First-principles data

* cesium rubidium uranium fluoride (Cs₂RbUF₈) (I-4m2): r²SCAN+U U magnetic moment 0.87 μ_B
* barium yttrium manganese sulfide (Ba₃YMnS₆) (R-3c): r²SCAN+rVV10 Mn magnetic moment 3.84 μ_B
* mercury plutonium oxide (Hg₂PuO₅) (C2/c): r²SCAN Pu magnetic moment 1.72 μ_B
* NbV₅(PO₄)₆ (P1): r²SCAN+U Nb magnetic moment 0.03 μ_B
* magnesium aluminum fluoride (MgAlF₆) (Fm-3m): r²SCAN F magnetic moment 0.16 μ_B
* potassium protactinium neptunium oxide (K₂PaNpO₆) (Fm-3m): r²SCAN Np magnetic moment 1.83 μ_B, O magnetic moment -0.03 μ_B
* cobalt silicide (Co₃Si) (P6₃/mmc): r²SCAN Co magnetic moment 1.43 μ_B, Si magnetic moment -0.08 μ_B
* gadolinium aluminum chloride (GdAlCl₆) (C2): r²SCAN+rVV10 Gd magnetic moment 6.94 μ_B
* RhH₂F₆ (C2/c): r²SCAN+rVV10 Rh magnetic moment 0.50 μ_B
* cesium lithium nickel bromide (Cs₂LiNiBr₆) (P-3m1): r²SCAN+U+rVV10 Ni magnetic moment 1.43 μ_B, Br magnetic moment -0.05 μ_B
* tantalum iron germanide (Ta₄Fe₇Ge₆) (Im-3m): r²SCAN Ge magnetic moment 0.00 μ_B
* ScRuPdSn intermetallic (F-43m): r²SCAN Ru magnetic moment 0.11 μ_B, Pd magnetic moment 0.04 μ_B
* yttrium technetium oxide (YTc₂O₈) (P-3m1): r²SCAN+rVV10 Tc magnetic moment 0.21 μ_B
* Sc₃Zr₂Al intermetallic (Cmmm): r²SCAN Zr magnetic moment 0.07 μ_B
* gadolinium silicide (Gd₅Si₃) (P6₃/mcm): r²SCAN Si magnetic moment -0.18 μ_B
* CrFePt₂ intermetallic (I-4m2): r²SCAN Cr magnetic moment -3.14 μ_B, Fe magnetic moment 3.32 μ_B
* rubidium silver iridium bromide (RbAg₂IrBr₈) (P-1): r²SCAN+rVV10 Ir magnetic moment 0.21 μ_B
* PuTiF7 (P21): r²SCAN Pu magnetic moment 4.33 μ_B, Ti magnetic moment 0.06 μ_B
* sodium plutonium vanadium selenide (Na₃Pu₂VSe₆) (C2/m): r²SCAN Pu magnetic moment 4.67 μ_B, V magnetic moment 2.33 μ_B
* ordered BaGa₀.₂₅Al₀.₇₅ (Pmm2): r²SCAN Ga magnetic moment 0.06 μ_B
* cesium copper nickel bromide (CsCu₂NiBr₈) (C2/m): r²SCAN+U+rVV10 Cu magnetic moment 0.53 μ_B, Ni magnetic moment -1.53 μ_B
* sodium cadmium fluoride (Na₂Cd₂F₇) (Cmmm): r²SCAN Cd magnetic moment 0.08 μ_B
* RhPt₆Ga intermetallic (Fmmm): r²SCAN Rh magnetic moment 0.34 μ_B
* CrFeRu₂ intermetallic (P4/mmm): r²SCAN Cr magnetic moment -2.62 μ_B, Fe magnetic moment 2.76 μ_B, Ru magnetic moment 0.42 μ_B
* AmB₄O₈ (C2/c): r²SCAN Am magnetic moment 4.84 μ_B
* UZrN2 (R-3m): r²SCAN U magnetic moment 1.64 μ_B, N magnetic moment -0.05 μ_B
* Ti6CrRu5 (Immm): r²SCAN Cr magnetic moment 1.94 μ_B
* Na₃Ca₂EuBiSb₂ (Amm2): r²SCAN+rVV10 Eu magnetic moment 6.96 μ_B
* zirconium silicide (ZrSi₆₄) (P-43m): r²SCAN Zr magnetic moment 0.47 μ_B
* yttrium scandium telluride (YSc₂Te) (Cmcm): r²SCAN+rVV10 Y magnetic moment 0.12 μ_B, Sc magnetic moment 0.20 μ_B
* WFeIr2 (I4/mmm): r²SCAN W magnetic moment -0.20 μ_B, Fe magnetic moment 2.88 μ_B, Ir magnetic moment 0.10 μ_B
* Tl3AgU2Te6 (C2/m): r²SCAN+rVV10 U magnetic moment 2.22 μ_B